Simulation summary

Formula & Space group & Case & Method & Isomer shift against CaSnO3 or SnO2 (Sn) [mm/s] & Quadrupole splitting (Sn) [mm/s] & Field gradient Vzz (Sn) [×10²¹ V/m²] & Field gradient's asymmetry (Sn) \\
\hline
LaNi2SbSn & P4/nmm & 119Sn Mössbauer parameters & r2SCAN & 1.69 & 1.21 & -14.5 & 0.00 \\
VCuSn4 & P4/mcc & 119Sn Mössbauer spectrum & r2SCAN & 2.32 & 1.36 & -15.9 & 0.45 \\
CsSnH & P21/m & 119Sn Mössbauer spectrum & r²SCAN+rVV10 & 2.15 & 1.14 & -13.1 & 0.52 \\
AuFrSn2 & Cmcm & 119Sn Mössbauer parameters & r2SCAN & 2.38 & 0.46 & -5.53 & 0.03 \\
Fe3Rh4Sn & P4/mmm & 119Sn Mössbauer spectrum & r2SCAN & 1.29 & 0.21 & -2.48 & 0.00 \\
Ag2Au3Sn & Cmmm & 119Sn Mössbauer spectrum & r2SCAN & 2.17 & 0.22 & -2.58 & 0.30 \\
IrO6SnSr2 & P2_1/c & 119Sn Mössbauer parameters & r2SCAN & 0.14 & 0.35 & -4.15 & 0.30 \\
AsSSn2 & R-3m & 119Sn Mössbauer parameters & r2SCAN & 3.07 & -0.12 & 1.45 & 0.00 \\
AgSn2 & I4/mcm & 119Sn Mössbauer parameters & r2SCAN & 2.81 & -0.30 & 3.58 & 0.21 \\
Sc4Ru2CuSn & R-3m & 119Sn Mössbauer spectrum & r2SCAN & 1.72 & 0.00 & 0.01 & 0.00 \\
F6H8N2Sn & P-3m1 & 119Sn Mössbauer parameters & r²SCAN+rVV10 & -0.25 & -0.15 & 1.81 & 0.00 \\
MgNa2Sn & P6_3/mmc & 119Sn Mössbauer parameters & r2SCAN & 1.82 & -0.39 & 4.76 & 0.00 \\
SnTaTe2 & P6_3/mmc & 119Sn Mössbauer parameters & r²SCAN+rVV10 & 3.16 & -0.87 & 10.5 & 0.00 \\
Br6KSnTl2 & P2_1/c & 119Sn Mössbauer parameters & r²SCAN+rVV10 & 2.82 & -0.06 & 0.73 & 0.55 \\
La3Rh4Sn4 & Immm & 119Sn Mössbauer parameters & r2SCAN & 1.73 & -0.81 & 9.59 & 0.37 \\
AlLa3Sn & C2/m & 119Sn Mössbauer parameters & r2SCAN & 1.91 & 0.27 & -3.03 & 0.63 \\